First-principles data

r2SCAN run on Ca6Sn2P in P-62m finished: mean Bader basin volume (Ca) = 17.2 Å³, mean Bader basin volume (Sn) = 59.3 Å³, mean Bader basin volume (P) = 46.0 Å³
r²SCAN+rVV10 shifted to the HSE06 gap run on GeF4 in I4/mmm finished: refractive index at long wavelengths = 1.49, electronic permittivity = 2.23, refractive index at 589 nm = 1.50, birefringence at long wavelengths = 0.045, birefringence at 589 nm = 0.046, Abbe number = 84